DFT results

crystal & space group & functional & result \\
\hline
monoclinic AuP₂ & C2/c & r2SCAN meta-GGA & states at Fermi level with spin-orbit coupling 0.39 per eV per atom \\
tetragonal Pt₄NiSc₅ & P4/mmm & r2SCAN meta-GGA & states at Fermi level with spin-orbit coupling 0.56 per eV per atom; cohesive energy with spin-orbit coupling 5.64 eV/atom \\
PdTeSe & Pmn21 & r2SCAN meta-GGA & states at Fermi level with spin-orbit coupling 0.45 per eV per atom \\
tetragonal MgLa₅Te₈ & I4̄ & r2SCAN+rVV10 & states at Fermi level with spin-orbit coupling 0.49 per eV per atom \\
tetragonal PtCaP & I4₁md & r2SCAN meta-GGA & states at Fermi level with spin-orbit coupling 0.37 per eV per atom; cohesive energy with spin-orbit coupling 4.79 eV/atom \\
La2PtAu & Pmc21 & r2SCAN meta-GGA & states at Fermi level with spin-orbit coupling 0.79 per eV per atom \\
tetragonal MoW₄V₄ & I4/mmm & r2SCAN meta-GGA & states at Fermi level with spin-orbit coupling 0.75 per eV per atom \\
monoclinic RhBa₆S₂I₃ & C2/m & r2SCAN+rVV10 & states at Fermi level with spin-orbit coupling 0.43 per eV per atom \\
rhombohedral Mo₆Ta & R3̄ & r2SCAN meta-GGA & states at Fermi level with spin-orbit coupling 0.49 per eV per atom \\
orthorhombic WNb₂TaSe₈ & Imm2 & r2SCAN+rVV10 & states at Fermi level with spin-orbit coupling 0.27 per eV per atom \\
Cu3Au-type ZnPt₃ & - & r2SCAN meta-GGA & states at Fermi level with spin-orbit coupling 0.99 per eV per atom; cohesive energy with spin-orbit coupling 4.57 eV/atom \\
cubic ZnPtMn₂ & F4̄3m & r2SCAN meta-GGA & states at Fermi level with spin-orbit coupling 0.57 per eV per atom; cohesive energy with spin-orbit coupling 3.70 eV/atom \\
La4As2PTe & P2/m & r2SCAN+rVV10 & states at Fermi level with spin-orbit coupling 0.27 per eV per atom \\
monoclinic Ir₃Ni₇ & C2/m & r2SCAN meta-GGA & states at Fermi level with spin-orbit coupling 1.25 per eV per atom; cohesive energy with spin-orbit coupling 5.08 eV/atom \\
triclinic IrNi₇Co₄ & P1̄ & r2SCAN meta-GGA & states at Fermi level with spin-orbit coupling 0.86 per eV per atom; cohesive energy with spin-orbit coupling 4.74 eV/atom \\
orthorhombic Pt₃Fe₂V₃ & Immm & r2SCAN meta-GGA & states at Fermi level with spin-orbit coupling 0.66 per eV per atom; cohesive energy with spin-orbit coupling 5.25 eV/atom \\